Within HSE06 + spin-orbit coupling, holes in the valence band of BaCa<sub>2</sub>Sb<sub>2</sub> in P-3m1 is found to have a (PF/τ)_max (300 K, abs(S) ≥ 100 μV/K) of 4.5 ×10¹⁰ W/(m K² s). Within HSE06 + spin-orbit coupling, electrons in the conduction band of MgGaAlS<sub>4</sub> in I-4 is found to have a (PF/τ)_max (300 K) of 11 ×10¹⁰ W/(m K² s), a (PF/τ)_max (600 K) of 35 ×10¹⁰ W/(m K² s) and a (PF/τ)_max (900 K) of 59 ×10¹⁰ W/(m K² s). Within r2SCAN + spin-orbit coupling, electrons in the conduction band of SrZn<sub>2</sub>WN<sub>4</sub> in I-42m is found to have a (PF/τ)_max (300 K, abs(S) ≥ 100 μV/K) of 4.2 ×10¹⁰ W/(m K² s) and a (PF/τ)_max (600 K, abs(S) ≥ 100 μV/K) of 19 ×10¹⁰ W/(m K² s). Within r2SCAN + spin-orbit coupling, holes in CaAs3 in P-1 (remark: The undoped crystal's own electrons and holes change the coefficient by 10 μV/K or more up to 10¹⁹ per cm³ at 300 K, up to 10²⁰ at 600 K and up to 10²⁰ at 900 K, and the second set's often at heavier doping and lower temperature too. Those values, of which some even have their sign reversed, hang on the overlap, and on giving electrons and holes the same relaxation time. r2SCAN can close a real gap) is found to have a (PF/τ)_max (300 K, abs(S) ≥ 100 μV/K) of 7.5 ×10¹⁰ W/(m K² s). Electrons in the conduction band of K<sub>3</sub>BAs<sub>2</sub> in C2/c was studied in HSE06 + spin-orbit coupling, where its (PF/τ)_max (300 K) equals 13 ×10¹⁰ W/(m K² s) and its (PF/τ)_max (600 K) equals 31 ×10¹⁰ W/(m K² s). Within r2SCAN + spin-orbit coupling, electrons in the conduction band of BiRuSe in P2<sub>1</sub>/c (remark: The undoped crystal's own electrons and holes change the coefficient by 10 μV/K or more up to 10¹⁹ per cm³ at 600 K and up to 10²⁰ at 900 K, and the second set's often at heavier doping and lower temperature too. Those values hang on the gap, and on giving electrons and holes the same relaxation time. r2SCAN usually makes a gap too narrow. HSE06 gives these bands a gap of 0.80 eV) is found to have a (PF/τ)_max (300 K) of 11 ×10¹⁰ W/(m K² s), a (PF/τ)_max (600 K) of 32 ×10¹⁰ W/(m K² s) and a (PF/τ)_max (900 K) of 48 ×10¹⁰ W/(m K² s). Within r2SCAN + spin-orbit coupling, electrons in LuCuO2 in P63/mmc is found to have a (PF/τ)_max (900 K) of 51 ×10¹⁰ W/(m K² s). Electrons in the conduction band of CuScS<sub>2</sub> in P3m1 was studied in HSE06 + spin-orbit coupling, where its (PF/τ)_max (300 K) equals 16 ×10¹⁰ W/(m K² s), its (PF/τ)_max (600 K) equals 50 ×10¹⁰ W/(m K² s) and its (PF/τ)_max (900 K) equals 86 ×10¹⁰ W/(m K² s). Holes in the valence band of TeOF<sub>2</sub> in P2<sub>1</sub> was studied in HSE06 + spin-orbit coupling, where its (PF/τ)_max (300 K) equals 7.1 ×10¹⁰ W/(m K² s), its (PF/τ)_max (600 K) equals 15 ×10¹⁰ W/(m K² s) and its (PF/τ)_max (900 K) equals 18 ×10¹⁰ W/(m K² s). Within r2SCAN + spin-orbit coupling, holes in the valence band of orthorhombic dicalcium stannide (remark: The undoped crystal's own electrons and holes change the coefficient by 10 μV/K or more up to 10¹⁹ per cm³ at 600 K and up to 10²⁰ at 900 K, and the second set's often at heavier doping and lower temperature too. Those values, of which some even have their sign reversed, hang on the gap, and on giving electrons and holes the same relaxation time. r2SCAN usually makes a gap too narrow. HSE06 gives these bands a gap of 0.37 eV) is found to have a (PF/τ)_max (300 K) of 4.1 ×10¹⁰ W/(m K² s), a (PF/τ)_max (600 K) of 9.7 ×10¹⁰ W/(m K² s) and a (PF/τ)_max (900 K) of 14 ×10¹⁰ W/(m K² s). Within r2SCAN + spin-orbit coupling, holes in CsAuTe in Pmma is found to have a (PF/τ)_max (300 K) of 5.0 ×10¹⁰ W/(m K² s), a (PF/τ)_max (600 K) of 12 ×10¹⁰ W/(m K² s) and a (PF/τ)_max (900 K) of 20 ×10¹⁰ W/(m K² s). Electrons in the conduction band of CuAuAl<sub>2</sub>O<sub>4</sub> in P-6m2 was studied in r2SCAN + spin-orbit coupling (remark: The undoped crystal's own electrons and holes change the coefficient by 10 μV/K or more up to 10¹⁸ per cm³ at 900 K, and the second set's often at heavier doping and lower temperature too. Those values hang on the gap, and on giving electrons and holes the same relaxation time. r2SCAN usually makes a gap too narrow. HSE06 gives these bands a gap of 2.11 eV), where its (PF/τ)_max (300 K) equals 4.7 ×10¹⁰ W/(m K² s), its (PF/τ)_max (600 K) equals 12 ×10¹⁰ W/(m K² s) and its (PF/τ)_max (900 K) equals 18 ×10¹⁰ W/(m K² s). Within r2SCAN + spin-orbit coupling, electrons in the conduction band of La<sub>2</sub>MgO<sub>4</sub> in I4/mmm is found to have a (PF/τ)_max (300 K) of 3.2 ×10¹⁰ W/(m K² s), a (PF/τ)_max (600 K) of 8.8 ×10¹⁰ W/(m K² s) and a (PF/τ)_max (900 K) of 16 ×10¹⁰ W/(m K² s). Electrons in the conduction band of SrCl<sub>2</sub>·2H<sub>2</sub>O in C2/c was studied in r2SCAN + spin-orbit coupling, where its (PF/τ)_max (300 K) equals 2.6 ×10¹⁰ W/(m K² s), its (PF/τ)_max (600 K) equals 7.3 ×10¹⁰ W/(m K² s) and its (PF/τ)_max (900 K) equals 13 ×10¹⁰ W/(m K² s). Within r2SCAN + spin-orbit coupling, electrons in the conduction band of SrSi<sub>6</sub>N<sub>8</sub> in Imm2 is found to have a (PF/τ)_max (300 K) of 6.5 ×10¹⁰ W/(m K² s), a (PF/τ)_max (600 K) of 15 ×10¹⁰ W/(m K² s) and a (PF/τ)_max (900 K) of 21 ×10¹⁰ W/(m K² s). Electrons in the conduction band of Ba<sub>2</sub>YInSe<sub>5</sub> in Cmc2<sub>1</sub> was studied in HSE06 + spin-orbit coupling, where its (PF/τ)_max (300 K) equals 2.3 ×10¹⁰ W/(m K² s), its (PF/τ)_max (600 K) equals 7.3 ×10¹⁰ W/(m K² s) and its (PF/τ)_max (900 K) equals 14 ×10¹⁰ W/(m K² s). Electrons in the conduction band of yavapaiite-type BaGe(PO<sub>4</sub>)<sub>2</sub> in C2/m was studied in HSE06 + spin-orbit coupling, where its (PF/τ)_max (300 K) equals 6.4 ×10¹⁰ W/(m K² s), its (PF/τ)_max (600 K) equals 19 ×10¹⁰ W/(m K² s) and its (PF/τ)_max (900 K) equals 30 ×10¹⁰ W/(m K² s). Within HSE06 + spin-orbit coupling, electrons in the conduction band of Zr<sub>2</sub>Ru<sub>3</sub>Sb<sub>2</sub> in R3m is found to have a (PF/τ)_max (300 K) of 44 ×10¹⁰ W/(m K² s), a (PF/τ)_max (600 K) of 52 ×10¹⁰ W/(m K² s) and a (PF/τ)_max (900 K) of 52 ×10¹⁰ W/(m K² s). Electrons in the conduction band of rocksalt yttrium monobismuthide in Fm-3m was studied in r2SCAN + spin-orbit coupling (remark: The undoped crystal's own electrons and holes change the coefficient by 10 μV/K or more up to 10²¹ per cm³ at 300 K, up to 10²¹ at 600 K and up to 10²¹ at 900 K, and the second set's often at heavier doping and lower temperature too. Those values hang on the overlap, and on giving electrons and holes the same relaxation time. r2SCAN can close a real gap. HSE06 gives these bands no gap), where its (PF/τ)_max (300 K) equals 1.2 ×10¹⁰ W/(m K² s), its (PF/τ)_max (600 K) equals 4.7 ×10¹⁰ W/(m K² s) and its (PF/τ)_max (900 K) equals 10 ×10¹⁰ W/(m K² s). Holes in the valence band of LiScS<sub>2</sub> in R-3m was studied in HSE06 + spin-orbit coupling, where its (PF/τ)_max (300 K) equals 16 ×10¹⁰ W/(m K² s), its (PF/τ)_max (600 K) equals 44 ×10¹⁰ W/(m K² s) and its (PF/τ)_max (900 K) equals 71 ×10¹⁰ W/(m K² s). Holes in the valence band of gamma-trisilicon tetranitride in Fd-3m was studied in HSE06 + spin-orbit coupling, where its (PF/τ)_max (300 K) equals 64 ×10¹⁰ W/(m K² s), its (PF/τ)_max (600 K) equals 120 ×10¹⁰ W/(m K² s) and its (PF/τ)_max (900 K) equals 160 ×10¹⁰ W/(m K² s). Within r2SCAN + spin-orbit coupling, electrons in B-Nb2O5 in C2/c is found to have a (PF/τ)_max (300 K) of 14 ×10¹⁰ W/(m K² s), a (PF/τ)_max (600 K) of 37 ×10¹⁰ W/(m K² s) and a (PF/τ)_max (900 K) of 51 ×10¹⁰ W/(m K² s). Holes in the valence band of Zr<sub>3</sub>Ni<sub>4</sub>Sb<sub>2</sub>As<sub>2</sub> in I-42m was studied in r2SCAN + spin-orbit coupling (remark: The undoped crystal's own electrons and holes change the coefficient by 10 μV/K or more up to 10¹⁸ per cm³ at 600 K and up to 10²⁰ at 900 K, and the second set's often at heavier doping and lower temperature too. Those values, of which some even have their sign reversed, hang on the gap, and on giving electrons and holes the same relaxation time. r2SCAN usually makes a gap too narrow. HSE06 gives these bands a gap of 0.75 eV), where its (PF/τ)_max (300 K) equals 14 ×10¹⁰ W/(m K² s), its (PF/τ)_max (600 K) equals 31 ×10¹⁰ W/(m K² s) and its (PF/τ)_max (900 K) equals 39 ×10¹⁰ W/(m K² s). Within r2SCAN + spin-orbit coupling, electrons in the conduction band of La<sub>2</sub>Te<sub>2</sub>S in Cmc2<sub>1</sub> is found to have a (PF/τ)_max (300 K) of 3.5 ×10¹⁰ W/(m K² s), a (PF/τ)_max (600 K) of 8.9 ×10¹⁰ W/(m K² s) and a (PF/τ)_max (900 K) of 14 ×10¹⁰ W/(m K² s).